Calculated properties

With DFT-PBEsol, we obtain for Ti4SnC2Se [P-6m2] a conventional cell volume (Z = 1) of 110.5 Å³. With SevenNet-0 (machine-learned potential), we obtain for CaVF5 [Immm] (remark: not the ground state) a volume of the unit cell (Z = 2) of 219.0 Å³. Calculations on Li2FeSiO4 [I212121] with r²SCAN+U yield a volume of the unit cell of 347.8 Å³ and a number of atoms in the cell of 32. With r²SCAN+SOC, we obtain for Sc4BiAs2Te [Cmmm] a cell volume V of 373.9 Å³ and a number of formula units Z of 2. With SCAN, we obtain for Pd [Fm-3m] a volume of the conventional unit cell (4 atoms) of 59.51 Å³. With rVV10, we obtain for ordered GeS0.375Se0.375Te0.25 [Cm] a volume of the unit cell (32 atoms) of 820.0 Å³ and a volume per atom of 25.63 Å³. Calculations on SiGe [P-6m2] with Tersoff (force field) yield a unit cell volume of 85.12 Å³ and a number of formula units Z of 2. Calculations on GaSBr [Pmmn] with PET-OMat-S+D3(BJ) (machine-learned potential) yield a unit cell volume of 137.4 Å³ and a number of atoms in the cell of 6. With HSEsol, we obtain for Cs2CuSbBr6 [P3m1] a cell volume of 367.3 Å³ and a number of atoms in the cell of 10. Calculations on Na2ZnS2 [Ibam] with DFT-r2SCAN yield a unit cell volume of 417.0 Å³ and a number of atoms in the cell of 20. Calculations on SrCa3SiGe [Pm] with DFT-PBEsol yield a cell volume V of 338.7 Å³, a number of formula units Z of 2 and a volume per atom of 28.23 Å³. With DFT-PBEsol, we obtain for calcium zirconium oxide [P4mm] a unit-cell volume of 70.15 Å³ and a number of atoms in the cell of 5. Calculations on CuAg2Zn3 [C2/m] with DFT-r2SCAN yield a unit cell volume of 353.0 Å³ and a number of atoms in the cell of 24. With DFT-r2SCAN, we obtain for LiZn2GaSe4 [I-42m] a volume of the unit cell (16 atoms) of 366.6 Å³. With DFT-r2SCAN, we obtain for ZrIrSb [F-43m] a unit cell volume (12 atoms) of 253.7 Å³. Calculations on TaNbGa [I4mm] with DFT-PBEsol yield a unit-cell volume (Z = 2) of 100.7 Å³ and a volume per atom of 16.78 Å³. Calculations on SrCuPb [P63/mmc] with DFT-HSE06 (remark: doubtful: it relaxed to a cell whose proportions differ from the given one's by over 8%) yield a volume of the unit cell (6 atoms) of 170.5 Å³. Calculations on InGa2As2Sb [Cm] with DFT-PBEsol yield a unit cell volume (12 atoms) of 315.8 Å³ and a volume per atom of 26.32 Å³. With DFT-r2SCAN, we obtain for ordered In0.5GaAl0.5O3 [P-1] a volume of the unit cell of 220.0 Å³, a number of atoms in the cell of 20 and a volume per atom of 11.00 Å³. With r²SCAN+rVV10, we obtain for Rb2TcBr6 [Fm-3m] a unit cell volume (36 atoms) of 1128 Å³ and a volume per atom of 31.33 Å³. With DFT-r2SCAN, we obtain for Pm2AuZn [P4/mmm] a conventional cell volume of 97.48 Å³, a number of formula units Z of 1 and a volume per atom of 24.37 Å³. Calculations on Re3SiAs6 [Fmm2] with r²SCAN+rVV10 yield a cell volume V of 1316 Å³ and a number of formula units Z of 8. With DFT-r2SCAN, we obtain for Mg3Sc2 [R-3m] a volume of the conventional unit cell (hexagonal axes) of 356.3 Å³, a number of formula units Z of 3 and a volume per atom of 23.75 Å³. Calculations on Al2B3P4Sb [R3m] with PBEsol0+SOC yield a volume of the conventional unit cell (hexagonal axes, Z = 3) of 481.6 Å³ and a volume per atom of 16.05 Å³. With r²SCAN+SOC, we obtain for Rh8PdPt [P4/m] a cell volume (Z = 1) of 140.0 Å³ and a volume per atom of 14.00 Å³. Calculations on half-Heusler ScNiSb with DFT (LDA) yield a cell volume V (Z = 4) of 212.8 Å³ and a volume per atom of 17.73 Å³. Calculations on AlBN2 [Pc] with DFT-r2SCAN yield a volume of the conventional unit cell of 71.81 Å³, a number of formula units Z of 2 and a volume per atom of 8.977 Å³. With HSE03, we obtain for SrSn2 [Pnma] a unit cell volume of 799.9 Å³, a number of atoms in the cell of 24 and a volume per atom of 33.33 Å³. Calculations on NaReS4 [I41/amd] with PET-MAD-S 1.6 (machine-learned potential) yield a conventional cell volume (24 atoms) of 664.9 Å³ and a volume per atom of 27.71 Å³. Calculations on Rb2(OH)Br [P21/m] with r²SCAN+rVV10 yield a volume of the unit cell of 254.7 Å³ and a number of atoms in the cell of 10. Calculations on Mo2ZnB2 [P4/mbm] with DFT-r2SCAN yield a volume of the conventional unit cell of 108.6 Å³, a number of formula units Z of 2 and a volume per atom of 10.86 Å³. Calculations on ordered HfTa0.5Nb0.5Si0.75Ge0.25 [C2] with PET-OMat-S (machine-learned potential) yield a unit cell volume (24 atoms) of 433.9 Å³.